First-principles data

We ran r2SCAN on Tl6UO6 (R-3) and found that its conduction-band effective mass parallel to the ab plane is 6.5 mₑ and its m_e* along c is 11 mₑ.

When LiFeBr4 (Cmmm) is calculated with rSCAN, the net spin moment is 0.0 μ_B/atom.

We ran r2SCAN + SOC on holes in Sc2GeTe4 (C2/m) (remark: The undoped crystal's own electrons and holes change the coefficient by 10 μV/K or more up to 10¹⁹ per cm³ at 600 K and up to 10²⁰ at 900 K, and the second set's often at heavier doping and lower temperature too. Those values, of which some even have their sign reversed, hang on the gap, and on giving electrons and holes the same relaxation time. r2SCAN usually makes a gap too narrow. HSE06 gives these bands a gap of 0.66 eV) and found that its highest power factor normalised by the relaxation time at room temperature with a Seebeck coefficient of magnitude no less than 100 microvolts per K is 5.9 ×10¹⁰ W/(m K² s).

When ordered Cd0.2Zn0.8Se (R3m) is calculated with r2SCAN shifted to the HSE06 gap, the computed optical absorption onset relative to E_g is 0.11 eV, the lowest photon energy with direct absorption coefficient α_dir ≥ 10 μm⁻¹ is 3.40 eV, the direct contribution to the absorption coefficient at 589 nm is 1.3 per μm and the limiting efficiency of a 0.5-micrometre-thick solar cell based on the direct absorption spectrum is 20.8 %.

When HfPbSe3Te (P3m1) (+1.6% biaxial strain in the (0001) plane) is calculated with r2SCAN+D3(BJ), the lowest ω_opt(Γ) (< 0 if imaginary) is 17.59 cm^-1.

When Ag6NbSbSe6Te2 (R3m) is calculated with SCAN (remark: doubtful: it includes the strain energy of another functional's geometry), the alloy formation enthalpy from the R3m parent compounds Ag3NbSe3Te and Ag3SbSe3Te is -3.214 meV per atom.

We ran MACE-MPA-0+D3(BJ) (machine-learned potential) on ordered Rb0.5K0.5Sr0.75Ca0.25As (Fmm2) and found that its K_0 is 22 GPa.

We ran r2SCAN with HSE06 band edges on H in an interstitial position in Ba6Sc2Al4O15 (P2/c) (in the growth that favours it most) (remark: further charges may be stable) and found that its formation energy at the VBM for charge state +1 is -2.05 eV and its formation energy at the VBM for charge state -1 is 4.67 eV.

When MgZn2Cl6 (Pmmn) is calculated with r2SCAN+rVV10, the net spin moment is 0.0 μ_B/atom.

We ran HSE06+BSE on SrTlO6I (P312) and found that its ground-state direct-exciton binding energy is 0.726 eV and its refractive index n at 589 nm with electron-hole interaction is 2.011.

When SC16 GaAs (Pa-3) is calculated with r2SCAN, the average self-force constant of Ga is 132 N/m and the average self-force constant of As is 160 N/m.

When ordered W0.25Mo0.75Te0.5Se1.5 (P3m1) is calculated with r2SCAN+rVV10, the K_0 is 48 GPa.

When CoGa4Al (I4/mcm) is calculated with r2SCAN, the Tc with μ* = 0.10 is 4.6 K and the Tc with μ* = 0.16 is 2.2 K.

When PdF2 (Pa-3) is calculated with r2SCAN, the N(E) within ~0.4 eV of E_F is 0.749 states/eV per atom.

We ran r2SCAN on the (10-10) face of MAX-phase Ti2GaN and found that its surface energy is 1.8 J/m^2.

When Pt in an interstitial position in amorphous LaSiO (atomic ratio La:Si:O = 18.2:18.2:63.6) (mean over sites) is calculated with r2SCAN (remark: the same calculation in HSE06 failed its lab check; a learned potential made the glass), the transition level ε(3+/2+) measured from the VBM is 0.20 eV, the transition level ε(2+/1+) measured from the VBM is 2.26 eV, the transition level ε(1+/0) measured from the VBM is 1.55 eV and the transition level ε(0/1-) measured from the VBM is 3.93 eV.